{"formula": "Ca4Mg2Ag5", "sg": "Ibam", "xc": "DFT (r2SCAN)", "energy above the ground-state hull [meV/atom]": 52, "crystal binding energy relative to isolated atoms [eV/atom]": 2.60, "density of states at the Fermi level [per eV per atom]": 0.52, "γ_bare [mJ/(mol K²)]": 13.4, "mass per unit volume [g/cm^3]": 4.71}
{"formula": "HfZrC", "sg": "Imma", "xc": "r2SCAN, harmonic, at constant volume", "CV(298 K) from r2SCAN harmonic phonons [J/(mol K)]": 61.2}
{"formula": "La5YGe4", "sg": "R3", "xc": "PET-OMat, harmonic, at constant volume, on a structure that the potential relaxed and DFT didn't", "MLIP harmonic CV(298 K) [J/(mol K)]": 244}
{"formula": "Y4GaC2Bi", "sg": "P-6m2", "xc": "DFT (r2SCAN)", "energy above the ground-state hull [meV/atom]": 109, "crystal binding energy relative to isolated atoms [eV/atom]": 5.21, "density of states at the Fermi level [per eV per atom]": 0.20, "γ_bare [mJ/(mol K²)]": 3.68, "mass per unit volume [g/cm^3]": 6.16, "formation energy E_f calculated with spin–orbit coupling (SOC) [eV/atom]": -0.604}
{"formula": "Sn2SbTe", "sg": "R-3m", "xc": "r2SCAN+rVV10", "energy above the ground-state hull [meV/atom]": 34, "crystal binding energy relative to isolated atoms [eV/atom]": 3.17, "density of states at the Fermi level [per eV per atom]": 0.56, "γ_bare [mJ/(mol K²)]": 5.32, "mass per unit volume [g/cm^3]": 6.80, "formation energy E_f calculated with spin–orbit coupling (SOC) [eV/atom]": -0.109}
{"formula": "La2RhSn2", "sg": "C2/m", "xc": "DFT (r2SCAN)", "energy above the ground-state hull [meV/atom]": 46, "crystal binding energy relative to isolated atoms [eV/atom]": 4.85, "density of states at the Fermi level [per eV per atom]": 0.44, "γ_bare [mJ/(mol K²)]": 5.20, "mass per unit volume [g/cm^3]": 7.25, "formation energy E_f calculated with spin–orbit coupling (SOC) [eV/atom]": -0.886}
{"formula": "Ti6VCrMn8", "sg": "I4/mmm", "xc": "PBEsol+DMFT", "electronic heat capacity coefficient [mJ/(mol K²)]": 37.63}
{"formula": "NbV4Ni4P4", "sg": "I4/m", "xc": "DFT (r2SCAN)", "energy above the ground-state hull [meV/atom]": 48, "crystal binding energy relative to isolated atoms [eV/atom]": 5.19, "density of states at the Fermi level [per eV per atom]": 0.53, "γ_bare [mJ/(mol K²)]": 16.1, "mass per unit volume [g/cm^3]": 6.94}